DFT results

Calculations on orthorhombic PdCuSnBi (space group Pmm2, #25) with GGA-PBE yield a unit cell volume of 172.3 Å³ and a number of formula units Z of 2.
With r²SCAN, we obtain for wolframite-type indium vanadate a unit cell volume of 132.3 Å³ and a number of formula units Z of 2.
With EAM (force field), we obtain for L12 Pt3Fe (space group Pm-3m) a unit cell volume (Z = 1) of 55.68 Å³.
With GGA-PBEsol, we obtain for monoclinic HfZrTiGeO8 (space group P2, #3) a unit cell volume of 149.6 Å³, a number of atoms in the cell of 12 and a volume per atom of 12.46 Å³.
With CHGNet 0.3.0 (machine-learned potential), we obtain for cubic HfPb (space group Pm-3m, #221) a unit cell volume of 47.10 Å³ and a number of formula units Z of 1.
With rev-vdW-DF2, we obtain for trigonal TiZrSnSe6 (space group P312, #149) a unit cell volume (9 atoms) of 220.8 Å³ and a volume per atom of 24.53 Å³.
With r²SCAN, we obtain for tetragonal LaPdPtSi2 (space group P4/nmm, #129) a unit cell volume of 183.2 Å³ and a number of formula units Z of 2.
With MACE-MPA-0 (machine-learned potential), we obtain for D023 hafnium trialuminide a unit cell volume (16 atoms) of 270.7 Å³.